Simulation summary

Task: estimate the PET-OMat-S (machine-learned potential) result for Ag2HfSe3 [C2/m].
Answer: unit cell volume (Z = 4) 590.9 Å³

Q: What does DFT-r2SCAN give for Pd3Sn7 [Im-3m]?
A: The unit cell volume (40 atoms) is 908.0 Å³.

Task: estimate the DFT-PBEsol result for rock-salt gallium antimonide.
Answer: unit cell volume (8 atoms) 185.0 Å³ and volume per atom 23.13 Å³

Q: What does PET-OMAD-S (machine-learned potential) give for Ge4SnSeTe4 [R3m]?
A: The unit cell volume (hexagonal axes) is 785.8 Å³ and the number of atoms in the cell is 30.

Q: What does AM05 give for CdZnSi2Sb4 [I-4]?
A: The unit cell volume is 458.7 Å³ and the number of formula units Z is 2.

Task: estimate the DFT-r2SCAN result for SrBi2TiO6 [R3].
Answer: unit cell volume (hexagonal axes, Z = 3) 447.7 Å³ and volume per atom 14.92 Å³

Task: estimate the r2SCAN+U result for cryolite-type sodium hexafluorochromate(III).
Answer: unit cell volume (20 atoms) 242.8 Å³

Task: estimate the r2SCAN+rVV10 result for AgIn5Se8 [P-42m].
Answer: unit cell volume 395.5 Å³ and number of formula units Z 1

Task: estimate the PBE+D3(BJ) result for rock-salt rubidium chloride [Fm-3m].
Answer: unit cell volume (8 atoms) 290.9 Å³

Task: estimate the MACE-MPA-0 (machine-learned potential) result for copper gallium diselenide [P4/mmm].
Answer: unit cell volume 75.94 Å³ and number of atoms in the cell 4

Q: What does DFT-r2SCAN give for BaLuTe2H [P4/mmm]?
A: The unit cell volume (5 atoms) is 150.4 Å³.

Task: estimate the DFT-PBEsol result for atokite (Pd3Sn).
Answer: unit cell volume (4 atoms) 62.85 Å³

Q: What does DFT-PBE give for disilicon dinitride oxide [Cmc2_1]?
A: The unit cell volume is 243.5 Å³, the number of formula units Z is 4 and the volume per atom is 12.18 Å³.

Task: estimate the DFT-PBE result for Mg10AlIn3 [Cm].
Answer: unit cell volume 641.7 Å³ and number of atoms in the cell 28

Task: estimate the DFT (LDA) result for GaSc2In2N5 [C2/m].
Answer: unit cell volume 221.9 Å³ and number of formula units Z 2

Task: estimate the DFT-r2SCAN result for Ru4GeSi3 [R3].
Answer: unit cell volume (hexagonal axes) 320.2 Å³ and number of formula units Z 3

Q: What does DFT-r2SCAN give for SrLu2ZnO5 [Cmcm]?
A: The unit cell volume (36 atoms) is 483.1 Å³.

Task: estimate the DFT-PBEsol result for bismuth dioxide [C2/c].
Answer: unit cell volume (24 atoms) 339.0 Å³

Q: What does WC give for Hf3VP4 [P3m1]?
A: The unit cell volume is 132.8 Å³, the number of formula units Z is 1 and the volume per atom is 16.60 Å³.

Task: estimate the PET-OMat-S (machine-learned potential) result for Au2InGaTe4 [I-42m].
Answer: unit cell volume 526.2 Å³ and number of atoms in the cell 16

Task: estimate the r2SCAN+D3(BJ)-ATM result for In2Ga2Se3Te [Pm].
Answer: unit cell volume (16 atoms) 459.3 Å³

Task: estimate the DFT-HSE06 result for Sc3AlO6 [R-3].
Answer: unit cell volume (hexagonal axes, 60 atoms) 657.0 Å³

Q: What does PET-OMAD-S (machine-learned potential) give for Ru2CuAl [P4/mmm]?
A: The unit cell volume (Z = 1) is 51.00 Å³.

Task: estimate the r2SCAN+D3(BJ)-ATM result for Li6Ac2As3P [Cm].
Answer: unit cell volume 475.5 Å³ and number of formula units Z 2

Task: estimate the DFT-r2SCAN result for NbTi2Si2Ge [P2/m].
Answer: unit cell volume (6 atoms) 93.36 Å³

Q: What does PET-OMat-S (machine-learned potential) give for WMoSi2C4 [P3m1]?
A: The unit cell volume is 92.90 Å³, the number of atoms in the cell is 8 and the volume per atom is 11.61 Å³.

Task: estimate the PET-OMat-S+D3(BJ) (machine-learned potential) result for VAl3O6 [R3].
Answer: unit cell volume (hexagonal axes) 272.3 Å³, number of atoms in the cell 30 and volume per atom 9.076 Å³

Q: What does r2SCAN+rVV10 give for HfNbS3Te [P3m1]?
A: The unit cell volume is 135.7 Å³ and the number of formula units Z is 1.

Task: estimate the LAK result for Mg7Tl [P-6m2].
Answer: unit cell volume 182.3 Å³, number of formula units Z 1 and volume per atom 22.79 Å³

Task: estimate the PET-OMat-S (machine-learned potential) result for Nb4CN3 [P-3m1].
Answer: unit cell volume (Z = 1) 88.20 Å³

Q: What does r2SCAN+rVV10 give for La3NbS5 [P6_3/m]?
A: The unit cell volume (54 atoms) is 1381 Å³.

Task: estimate the DFT-r2SCAN result for Pd2Pb [P6_3/mmc].
Answer: unit cell volume 108.1 Å³ and number of formula units Z 2